Simulation summary

According to HSE06, CsCl-type CsBr (Pm-3m, no. 221) has a unit cell volume of 82.79 Å³ and a number of formula units Z of 1.

At the r²SCAN+rVV10 level, Ba3NF3 (R-3, no. 148) shows a unit cell volume (hexagonal axes, Z = 6) of 953.0 Å³.

At the r2SCAN level, KNa2BrF2 (P4/mmm, no. 123) shows a unit cell volume of 610.2 Å³ and a number of atoms in the cell of 30.

At the r²SCAN+rVV10 level, Li5Ga4 (P-3m1, no. 164) shows a unit cell volume of 131.7 Å³, a number of formula units Z of 1 and a volume per atom of 14.63 Å³.

According to r²SCAN+U+rVV10, Pb3MnBr6Cl2 (C2/m, no. 12) has a unit cell volume of 780.0 Å³, a number of atoms in the cell of 24 and a volume per atom of 32.50 Å³.

According to r²SCANh, Ti2TaP6TeO24 (R3, no. 146) has a unit cell volume (hexagonal axes, Z = 6) of 2762 Å³ and a volume per atom of 13.54 Å³.

According to TM, CaO2 (Cmcm) (remark: doubtful: it relaxed to a cell whose proportions differ from the given one's by over 8%) has a unit cell volume of 166.0 Å³ and a number of atoms in the cell of 12.

According to PET-OMat-S (machine-learned potential), Ni4Cu3Ag2 (Imm2) has a unit cell volume of 226.6 Å³ and a number of atoms in the cell of 18.

According to r2SCAN, La2Ni3AuSn4 (P-4m2) has a unit cell volume (Z = 1) of 212.0 Å³ and a volume per atom of 21.20 Å³.

According to r2SCAN, MoGeSi (C2/m, no. 12) has a unit cell volume (12 atoms) of 170.2 Å³.

At the r²SCAN+D4 level, SrIn2I4 (C2/m) shows a unit cell volume (Z = 2) of 600.6 Å³.

According to PET-OMat-S (machine-learned potential), Fe3Co2 (Fmmm, no. 69) has a unit cell volume of 227.7 Å³ and a number of formula units Z of 4.

According to r2SCAN, SrFe2O4 (P2_1/c, no. 14) has a unit cell volume of 785.7 Å³ and a number of formula units Z of 8.

According to PET-OMat-S (machine-learned potential), ZrNb4N5 (C2/m, no. 12) has a unit cell volume of 226.2 Å³ and a number of atoms in the cell of 20.

According to HISS, SrMgAl3 (I-4m2) has a unit cell volume of 234.9 Å³, a number of atoms in the cell of 10 and a volume per atom of 23.49 Å³.

According to r2SCAN, Au2AgSb2Sn (P-4m2, no. 115) has a unit cell volume (6 atoms) of 146.2 Å³.

According to MACE-MPA-0 (machine-learned potential), Li5PTe (P4/mmm, no. 123) has a unit cell volume (7 atoms) of 121.3 Å³.

According to PET-OMat-S (machine-learned potential), RhCoAl2 (Pm-3m, no. 221) has a unit cell volume (16 atoms) of 201.5 Å³.

According to r2SCAN, In3Ti2N5 (R3m) has a unit cell volume (hexagonal axes, Z = 6) of 843.0 Å³.

According to r2SCAN, Cs2CuAuBr6 (I4/mmm) has a unit cell volume of 660.2 Å³ and a number of atoms in the cell of 20.

At the PBE level, Pd shows a unit cell volume of 61.45 Å³, a number of atoms in the cell of 4 and a volume per atom of 15.36 Å³.

At the CHGNet 0.3.0 (machine-learned potential) level, Ba2PbUO6 (Fm-3m, no. 225) shows a unit cell volume of 737.6 Å³ and a number of atoms in the cell of 40.

At the MACE-MPA-0 (machine-learned potential) level, fluorite-type SnO2 (Fm-3m, no. 225) shows a unit cell volume of 132.4 Å³, a number of atoms in the cell of 12 and a volume per atom of 11.03 Å³.

At the SevenNet-0 (machine-learned potential) level, ScGaN2 (P4/mmm, no. 123) shows a unit cell volume of 43.05 Å³ and a number of formula units Z of 1.